First-principles data

* TaRhSrBaO6 (F-43m): DFT (r2SCAN) volume of the unit cell (40 atoms) 517.6 Å³, volume per atom 12.94 Å³
* PdSiS (Pca21): DFT-PBEsol unit-cell volume (12 atoms) 191.6 Å³
* In2Te2ClBr (Cm): HSE06+D3 volume of the unit cell 442.9 Å³, number of atoms in the cell 12
* MgCu12Y2O16 (Fm-3): r2SCAN+U unit cell volume (Z = 4) 1338 Å³
* Cs4PbNp3O12 (Im-3m): DFT (r2SCAN) volume of the conventional unit cell 696.4 Å³, number of atoms in the cell 40
* ZnCdO2 (P4/mmm): DFT (LDA) volume of the conventional unit cell 44.60 Å³, number of formula units Z 1
* Al3InAsSb3 (Pm): hybrid DFT (HSE06) volume of the unit cell 231.9 Å³, number of atoms in the cell 8
* AlBeIr2 (Fm-3m): DFT (r2SCAN) unit cell volume (Z = 4) 195.4 Å³, volume per atom 12.21 Å³
* Ni5Si (C2/m): SevenNet-l3i5 (machine-learned potential) unit cell volume 128.9 Å³, number of formula units Z 2, volume per atom 10.75 Å³
* Sc7Ge2Te2 (Imm2): DFT (r2SCAN) unit cell volume 493.5 Å³, number of formula units Z 2
* Nb2HfN3 (P2/m): DFT (r2SCAN) unit cell volume (12 atoms) 132.0 Å³
* GeSiO4 (I-4): DFT-PBEsol conventional cell volume (12 atoms) 184.5 Å³